intermetallic Hg₇In [Fm3̄m] was studied in MS1, where its cell volume V (32 atoms) equals 808.9 Å³.
Within PET-OMAD-S (machine-learned potential), copper(I) tetraiodomercurate(II) [P4̄2m] is found to have a cell volume V of 225.5 Å³, a number of atoms in the cell of 7 and a volume per atom of 32.22 Å³.
Zn4SSeTe2 [P3m1] was studied in HSE06, where its cell volume V (8 atoms) equals 201.6 Å³.
Within vdW-DF2, Ti₄SiO [P2/m] is found to have a cell volume V of 90.66 Å³ and a number of atoms in the cell of 6.
Within r2SCAN, intermetallic TbMgNi [Cmcm] is found to have a cell volume V of 253.1 Å³ and a number of atoms in the cell of 12.
barium ruthenate [P6₃/mmc] was studied in r2SCAN, where its cell volume V (10 atoms) equals 144.9 Å³ and its volume per atom equals 14.49 Å³.
the copper oxide Cu₉O₂ [P4̄m2] was studied in r2SCAN, where its cell volume V (Z = 2) equals 268.0 Å³.
In₄PAs₃ [Amm2] was studied in GFN1-xTB (tight binding), where its cell volume V equals 442.4 Å³ and its number of atoms in the cell equals 16.
intermetallic MnFe₇ [Fm3̄m] was studied in SevenNet-l3i5 (machine-learned potential), where its cell volume V equals 345.1 Å³ and its number of atoms in the cell equals 32.
Within HSE06+D3, Al₂SiTe [I4̄2d] is found to have a cell volume V of 405.4 Å³ and a number of formula units Z of 4.
K₄SiCN₄ [C2/m] was studied in mBEEF, where its cell volume V (20 atoms) equals 413.1 Å³ and its volume per atom equals 20.65 Å³.
Within HSE06, the rubidium silver chromium iodide Rb₂AgCrI₆ [P3̄m1] is found to have a cell volume V of 419.4 Å³ and a number of formula units Z of 1.
Within PET-MAD-S 1.6 (machine-learned potential), wurtzite GaAs [P63mc] is found to have a cell volume V (4 atoms) of 91.36 Å³.
Within PET-OMat-S (machine-learned potential), the tantalum silicide TaSi [Cmmm] is found to have a cell volume V (Z = 2) of 63.41 Å³.
Within PET-OMat-S (machine-learned potential), intermetallic ScRu₄Sn₃ [I4/mmm] is found to have a cell volume V (16 atoms) of 266.5 Å³ and a volume per atom of 16.65 Å³.
Within r2SCAN, LiCuAlBS₄ [Pc] is found to have a cell volume V of 267.7 Å³ and a number of formula units Z of 2.
Within r2SCAN, the cobalt palladium platinum silicide CoPd₆PtSi₄ [P6̄2m] is found to have a cell volume V (Z = 3) of 504.0 Å³ and a volume per atom of 14.00 Å³.
Within optB88-vdW, the lithium magnesium thallium fluoride LiMgTlF₄ [I4mm] is found to have a cell volume V of 221.0 Å³ and a number of formula units Z of 2.
Within r2SCAN, the lanthanum iridium germanide La₂IrGe₂ [C2/m] is found to have a cell volume V of 477.6 Å³ and a number of formula units Z of 4.
BeCd₃TeSe₃ [R3m] was studied in PBEsol, where its cell volume V (hexagonal axes) equals 631.8 Å³ and its number of formula units Z equals 3.
Hf2Si2CGe3 [Amm2] was studied in PET-OMat-S (machine-learned potential), where its cell volume V (16 atoms) equals 320.5 Å³.
NaMoN3 [Pm-3m] was studied in LDA, where its cell volume V (Z = 1) equals 60.22 Å³.
Na3LiO2 [P42/mnm] was studied in r2SCAN, where its cell volume V equals 171.7 Å³ and its number of atoms in the cell equals 12.
Ra₂Ba₂O(O₂)₃ [Pmma] was studied in HSE06, where its cell volume V equals 408.3 Å³ and its number of atoms in the cell equals 22.